InGaZnO4 (P2/m), Mg on Zn's site next to a vacancy of Ga, an ordered alloy | HSE06 (remark: the host may rearrange around Mg_Zn–v_Ga(0)) | (0/3−) charge transition level above the VBM 1.66 eV | (0/3−) charge transition level below the CBM 1.32 eV
Rh2O3(II)-type indium oxide, Zn_{In} | HSE06 | (2+/+) charge transition level above the VBM 0.15 eV | (2+/+) charge transition level below the CBM 2.33 eV | (+/−) charge transition level above the VBM 1.11 eV | (+/−) charge transition level below the CBM 1.36 eV
15R-silicon carbide, P_{Si}, crystallographic site 3a located at 0, 0, 0.27 | HSE06 | (+/0) charge transition level above the VBM 2.81 eV | (+/0) charge transition level below the CBM 0.05 eV [measured: SiC (4H, P63mc): defect level below the conduction band = 93 meV (for P, 300 K, donor, cubic site); SiC (6H, P63mc): defect level below the conduction band = 110 meV (for P, donor, cubic sites, electrical measurements)]
barium indate (Ba2In2O5) (Ima2), H_{i} | r2SCAN with HSE06 band edges | (+/−) charge transition level above the VBM 1.97 eV
monoclinic zirconia, La_{Zr}–La_{Zr} complex | r2SCAN (remark: the host may rearrange around La_Zr–La_Zr(+2); the host may rearrange around La_Zr–La_Zr(0)) | (2+/0) charge transition level above the VBM -0.35 eV
calcium orthostannate (Ca2SnO4) (Imma), V_{Ca}, atomic position 4e: 0, 0.25, 0.61 | r2SCAN with HSE06 band edges | (2+/+) charge transition level above the VBM 0.95 eV | (2+/+) charge transition level below the CBM 2.78 eV | (−/2−) charge transition level above the VBM 2.10 eV | (−/2−) charge transition level below the CBM 1.63 eV
m-hafnium oxide, V_{O}–Sn_{Hf} complex | PBE0 | (2+/0) charge transition level above the VBM 3.40 eV | (0/−) charge transition level above the VBM 5.06 eV | (−/2−) charge transition level above the VBM 5.46 eV
cubic iron diselenide, V_{Fe} | r2SCAN with HSE06 band edges (remark: further charges may be stable) | (+/0) charge transition level above the VBM 1.32 eV | (+/0) charge transition level below the CBM 0.26 eV | (0/−) charge transition level above the VBM 1.44 eV | (0/−) charge transition level below the CBM 0.14 eV | (−/2−) charge transition level above the VBM 1.52 eV | (−/2−) charge transition level below the CBM 0.07 eV
CdSiAsP (I212121), P vacancy | HSE06 (remark: further charges may be stable) | (−/2−) charge transition level above the VBM 1.63 eV | (−/2−) charge transition level below the CBM 0.22 eV
K7BaY2B15O30 (R32), Be_{B}, Wyckoff 9d, x = 0.75, y = 0, z = 0 | r2SCAN with HSE06 band edges (remark: further charges may be stable) | (0/−) charge transition level above the VBM 2.42 eV | (0/−) charge transition level below the CBM 3.75 eV
Hf2RuPdBi2 (I-42d), O_{Bi} | r2SCAN with HSE06 band edges | (0/−) charge transition level above the VBM 0.01 eV | (0/−) charge transition level below the CBM 0.54 eV | (−/2−) charge transition level above the VBM 0.43 eV | (−/2−) charge transition level below the CBM 0.12 eV
orthorhombic silicon diphosphide (Pbam), V_{Si}, 4h site at (0.19, 0.77, 0.5) | r2SCAN+rVV10 with HSE06 band edges | (−/2−) charge transition level above the VBM 1.82 eV | (−/2−) charge transition level below the CBM 0.06 eV